First-principles data

Crystal & Symmetry & Functional & Result \\
\hline
GaInN2 & R3m, no. 160 & MACE-MPA-0+D3(BJ) (machine-learned potential) & unit cell volume (hexagonal axes) 161.9 Å³; number of formula units Z 3 \\
AgScY2 & P4mm, no. 99 & LDA & unit cell volume (4 atoms) 96.56 Å³ \\
B2Al2PAs3 & Cm, no. 8 & r2SCAN+D3(BJ) & unit cell volume (Z = 2) 279.2 Å³ \\
RuTh3 & C2/m, no. 12 & r²SCAN & unit cell volume 448.5 Å³; number of atoms in the cell 16 \\
PdCoGe2 & P21, no. 4 & LDA & unit cell volume 108.2 Å³; number of atoms in the cell 8; volume per atom 13.53 Å³ \\
CoRu2Al3 & P4/mmm & r²SCAN & unit cell volume (Z = 1) 76.32 Å³; volume per atom 12.72 Å³ \\
PtK4O4 & I4/m, no. 87 & r²SCAN & unit cell volume 324.9 Å³; number of formula units Z 2 \\
PbCdGePAs & P1, no. 1 & HSE06 & unit cell volume (Z = 1) 125.3 Å³ \\
AlAuS2 & P2/c, no. 13 & r²SCAN & unit cell volume (Z = 2) 150.5 Å³; volume per atom 18.81 Å³ \\
CdAg & Pm-3m, no. 221 & r²SCAN & unit cell volume 37.38 Å³; number of atoms in the cell 2 \\
NaSb3F10 & P63, no. 173 & r²SCAN & unit cell volume (28 atoms) 447.4 Å³ \\
Ca4NBiTe & Cmcm, no. 63 & PBEsol & unit cell volume (28 atoms) 721.5 Å³ \\